Hf3Sc4O12 in P1, #1
functional: r2SCAN + spin-orbit coupling
valence spin splitting: 6 meV
conduction spin splitting: 3 meV

CdBaCs2Cl6 in Fm-3m, #225
functional: r2SCAN + spin-orbit coupling
valence spin splitting: 0.00 meV
valence spin splitting coefficient α: 0.00 eV Å
conduction spin splitting: 0.00 meV
conduction spin splitting coefficient α: 0.00 eV Å

Ca4BiAsI2 in P2/m
functional: r2SCAN + spin-orbit coupling
valence spin splitting: 0.00 meV
valence spin splitting coefficient α: 0.00 eV Å
conduction spin splitting: 0.00 meV
conduction spin splitting coefficient α: 0.00 eV Å

BaCaZnF6 in Imma
functional: r2SCAN + spin-orbit coupling
valence spin splitting: 0.00 meV
valence spin splitting coefficient α: 0.00 eV Å
conduction spin splitting: 0.00 meV
conduction spin splitting coefficient α: 0.00 eV Å

AgAsO3 in C2/c, #15
functional: r2SCAN + spin-orbit coupling
valence spin splitting: 0.00 meV
valence spin splitting coefficient α: 0.00 eV Å
conduction spin splitting: 0.00 meV
conduction spin splitting coefficient α: 0.00 eV Å

C13H16O4 in P21, #4
functional: r2SCAN + spin-orbit coupling
valence spin splitting: 0.00 meV
conduction spin splitting: 0.00 meV

AlLi2NaH6 in R3, #146
functional: r2SCAN + spin-orbit coupling
valence spin splitting: 0.00 meV
conduction spin splitting: 0.00 meV

Cu2YLaO2S2 in P4mm, #99
functional: r2SCAN + spin-orbit coupling
valence spin splitting: 0.00 meV
conduction spin splitting: 0.00 meV

ThCs2Br5Cl in I4mm, #107
functional: r2SCAN + spin-orbit coupling
valence spin splitting: 6 meV
valence spin splitting coefficient α: 0.13 eV Å
conduction spin splitting: 0.00 meV

Rb2B4O7 in P-1, #2
functional: r2SCAN + spin-orbit coupling
valence spin splitting: 0.00 meV
valence spin splitting coefficient α: 0.00 eV Å
conduction spin splitting: 0.00 meV
conduction spin splitting coefficient α: 0.00 eV Å

Na2TlCl5 in Cmcm
functional: r2SCAN + spin-orbit coupling
valence spin splitting: 0.00 meV
valence spin splitting coefficient α: 0.00 eV Å
conduction spin splitting: 0.00 meV
conduction spin splitting coefficient α: 0.00 eV Å

RbCaCO3F in P-62m, #189
functional: r2SCAN + spin-orbit coupling
valence spin splitting: 0.00 meV
conduction spin splitting: 0.00 meV

MoW7Se16 in P-6m2, #187
functional: r2SCAN + spin-orbit coupling
valence spin splitting: 0.00 meV
conduction spin splitting: 16 meV

AgFr2SbI6 in Fm-3m, #225
functional: r2SCAN + spin-orbit coupling
valence spin splitting: 0.00 meV
valence spin splitting coefficient α: 0.00 eV Å
conduction spin splitting: 0.00 meV
conduction spin splitting coefficient α: 0.00 eV Å

ZnCuAcP2 in P3m1, #156
functional: r2SCAN + spin-orbit coupling
valence spin splitting: 1 meV
valence spin splitting coefficient α: 0.08 eV Å
conduction spin splitting: 0.00 meV
conduction spin splitting coefficient α: 0.05 eV Å

MgSO4 in Pnma, #62
functional: r2SCAN + spin-orbit coupling
valence spin splitting: 0.00 meV
valence spin splitting coefficient α: 0.00 eV Å
conduction spin splitting: 0.00 meV
conduction spin splitting coefficient α: 0.00 eV Å